Computed values

crystal & space group & theory & electronic density of states at the Fermi level N(E$_F$) [per eV per atom] \\
\hline
Ba2Mg4AuGe3 & P-4m2 & r2SCAN meta-GGA & 0.23 \\
monoclinic RhLa$_4$Se$_2$S & P2/m, #10 & r²SCAN+rVV10 & 0.69 \\